Simulation summary

r²SCAN gives rock-salt ScSe (Fm-3m) a cell volume of 162.8 Å³ and a number of formula units Z of 4.

r²SCAN+rVV10 predicts that Mn2CrVTe6 (R3) has a cell volume (hexagonal axes, 30 atoms) of 764.1 Å³.

r²SCAN gives Al₇Mg₂ (P3̄1m, trigonal) a cell volume of 154.5 Å³ and a number of atoms in the cell of 9.

r²SCAN predicts that Co₂IrW (Cmcm, orthorhombic) has a cell volume (Z = 4) of 201.1 Å³ and a volume per atom of 12.57 Å³.